Computed values

A15 niobium-germanium, isolated Ag impurity by r²SCAN → solution energy of Ag 0.59 eV, silver solution energy E_sol at saturation 0.59 eV, Ag impurity relaxation volume Ω_rel 3.7 Å3